Sr<sub>8</sub>RuIr<sub>3</sub> (space group Pm-3m, No. 221) by PBEsol+DMFT => γ 28.08 mJ/(mol K²)
ZrNbNi<sub>2</sub>Si<sub>4</sub> (space group P4mm, No. 99) by PBEsol+DMFT => γ 18.304 mJ/(mol K²)
ZrNi<sub>4</sub>Ga (space group F-43m, No. 216) by PBEsol+DMFT => γ 18.720 mJ/(mol K²)
β-NbPt<sub>3</sub>, -3.6% (010) biaxial strain by PBEsol+DMFT => γ 4.536 mJ/(mol K²)
YCoRuGe<sub>2</sub>(100) (space group I-4m2, No. 119), thickness t = 6.1 Å by PBEsol+DMFT => γ 17.065 mJ/(mol K²)
RhPtCu4 (space group P4/mmm) by PBEsol+DMFT => γ 13.110 mJ/(mol K²)
TiFeAs (space group P-62m, No. 189) by PBEsol+DMFT => γ 12.432 mJ/(mol K²)
NbMnRuAl (space group F-43m, No. 216) by PBEsol+DMFT => γ 23.360 mJ/(mol K²)
Ca<sub>2</sub>Fe<sub>2</sub>N<sub>3</sub> (space group C2/m, No. 12) by PBEsol+DMFT => γ 25.452 mJ/(mol K²)
vanadium(IV) selenide (VSe2) (space group P6<sub>3</sub>/mmc, No. 194), lattice parameters set to VS<sub>2</sub> values by PBEsol+DMFT => γ 13.191 mJ/(mol K²)
MgRuGa<sub>2</sub> (space group P2<sub>1</sub>/c, No. 14) by PBEsol+DMFT => γ 3.012 mJ/(mol K²)
CoRh<sub>2</sub>S<sub>4</sub> (space group Fd-3m, No. 227) by PBEsol+DMFT => γ 9.254 mJ/(mol K²)